[r2SCAN+rVV10] F-43m BeTe(100) on P4mm BaTiO3(100), fit 2: ideal work of separation (W_sep) = 1.74 J m⁻², shortest nearest-neighbour distance across the interface = 1.49 angstrom, interfacial dipole energy = 1.16 eV
[r2SCAN+rVV10] Ag(001) on PbWO4(101) (scheelite structure) (remark: this method failed a lab check: a work of adhesion's change between two substrates): separation work = 0.51 J m⁻², min(W_sep, 2γ_metal) = 0.51 J m⁻², contact angle (CA) = 127 °
[r2SCAN+rVV10] tetragonal GeO2(100) with a SrMg2N2(10-11) overlayer: ideal work of separation (W_sep) = 0.84 J m⁻², shortest nearest-neighbour distance across the interface = 2.05 angstrom, interfacial dipole energy = -3.01 eV
[r2SCAN+rVV10] AlN(0001)A with a Ti5Al2C3(0001) overlayer (remark: this method failed a lab check: work of separation): ideal work of separation (W_sep) = 4.42 J m⁻²
[r2SCAN+rVV10] V(110) on HfO2(110) (polar orthorhombic hafnia structure) (remark: this method failed a lab check: a work of adhesion's change between two substrates): separation work = 2.50 J m⁻², min(W_sep, 2γ_metal) = 2.50 J m⁻², contact angle (CA) = 98.4 °
[r2SCAN+rVV10] Ru(0001) on Nb2O5(110) (B-type pentoxide structure) (remark: this method failed a lab check: a work of adhesion's change between two substrates): separation work = 1.50 J m⁻², min(W_sep, 2γ_metal) = 1.50 J m⁻², contact angle (CA) = 122 °
[r2SCAN+rVV10] RbBr(100) with a MgTe2(100) overlayer: ideal work of separation (W_sep) = 0.224 J m⁻², shortest nearest-neighbour distance across the interface = 3.64 angstrom, interfacial dipole energy = 0.542 eV
[r2SCAN+rVV10] RbSmO2(0001) with a Sr3As4(010) overlayer: ideal work of separation (W_sep) = 0.19 J m⁻², shortest nearest-neighbour distance across the interface = 3.50 angstrom, interfacial dipole energy = 0.93 eV
[r2SCAN+rVV10] MgH2(101) with an Au(111) overlayer (remark: this method failed a lab check: work of separation): ideal work of separation (W_sep) = 1.17 J m⁻²
[r2SCAN+rVV10] BeF2(10-10) with a NiGe(011) overlayer (remark: this method failed a lab check: work of separation): ideal work of separation (W_sep) = 0.37 J m⁻²
[r2SCAN+rVV10] Na(110) on OsB2(210) (ruthenium diboride structure): separation work = 1.86 J m⁻², min(W_sep, 2γ_metal) = 0.53 J m⁻², contact angle (CA) = 0 °, interfacial separation = 1.31 angstrom
[r2SCAN+rVV10] ZnSnP2(110) with a GaP(110) overlayer: ideal work of adhesion = 1.95 J m⁻², smallest atom-to-atom distance between the two slabs = 2.35 angstrom, dipole at the interface = 0.06 eV
[r2SCAN+rVV10] Ir(111)–ZrO2(−111) (baddeleyite structure) interface (remark: this method failed a lab check: a work of adhesion's change between two substrates): separation work = 1.45 J m⁻², min(W_sep, 2γ_metal) = 1.45 J m⁻², contact angle (CA) = 120 °
[r2SCAN+rVV10] ZnSb(010) with a ZnRh2O4(110) overlayer: ideal work of separation (W_sep) = 2.28 J m⁻², shortest nearest-neighbour distance across the interface = 1.98 angstrom, interfacial dipole energy = 0.25 eV
[r2SCAN+rVV10] Y3TaO7(110) with a BaSe3(100) overlayer, fit 2: ideal work of separation (W_sep) = 1.03 J m⁻², shortest nearest-neighbour distance across the interface = 2.48 angstrom, interfacial dipole energy = 0.726 eV
[r2SCAN+rVV10] Ga(010) on AlF3(10−10) (rhombohedral trifluoride structure) (remark: this method failed a lab check: a work of adhesion's change between two substrates): separation work = 0.190 J m⁻², min(W_sep, 2γ_metal) = 0.192 J m⁻², contact angle (CA) = 149 °
[r2SCAN+rVV10] F-43m YNiSb(110) on Fddd RuAl2(111): ideal work of separation (W_sep) = 1.99 J m⁻², shortest nearest-neighbour distance across the interface = 2.40 angstrom, interfacial dipole energy = -0.78 eV
[r2SCAN+rVV10] rhombohedral LaAlO3(10-14) with a CaF2(110) overlayer: ideal work of separation (W_sep) = 1.04 J m⁻², shortest nearest-neighbour distance across the interface = 2.27 angstrom, interfacial dipole energy = -1.62 eV
[r2SCAN+rVV10] rhombohedral Al2O3(01-12) with a GaAsO4(01-12) overlayer: ideal work of separation (W_sep) = 1.90 J m⁻², shortest nearest-neighbour distance across the interface = 1.84 angstrom
[r2SCAN+rVV10] Pm-3m ThRh3(100) on I4/mmm MoSi2(001): ideal work of separation (W_sep) = 5.40 J m⁻², shortest nearest-neighbour distance across the interface = 2.22 angstrom, contact potential = 0.18 eV
[r2SCAN+rVV10] Ba2ZnSb2(010) with a ZnSiN2(010) overlayer: ideal work of separation (W_sep) = 1.11 J m⁻², shortest nearest-neighbour distance across the interface = 2.73 angstrom, interfacial dipole energy = 1.84 eV
[r2SCAN+rVV10] AgAlO2(10-10) with an InN(11-20) overlayer: ideal work of separation (W_sep) = 0.77 J m⁻², shortest nearest-neighbour distance across the interface = 2.08 angstrom, interfacial dipole energy = 0.70 eV
[r2SCAN+rVV10] W(110)–Nb2O5(100) (B-type pentoxide structure) interface (remark: this method failed a lab check: a work of adhesion's change between two substrates): separation work = 2.41 J m⁻², min(W_sep, 2γ_metal) = 2.41 J m⁻², contact angle (CA) = 113 °
[r2SCAN+rVV10] Cmcm ZrSi2(010) on C2/c Ba2ZnO3(001) (remark: this method failed a lab check: work of separation): ideal work of separation (W_sep) = 1.68 J m⁻²